DFT results

Crystal	Theory	Remark	Change in threshold voltage [V]	Added stack thickness Δt [Å]	ΔE per cation vs. crystalline oxide [eV]
stack with a mixed oxide of tantalum (75%) and cerium (25%) between amorphous SiO2 and amorphous HfO2	r2SCAN	a learned potential made the glass	-0.377	3.25	0.268
amorphous SiO2/largely crystalline HfO2 with an oxide layer of 50% Hg and 50% Sn	r2SCAN	a learned potential made the glass	-0.387	2.672	0.333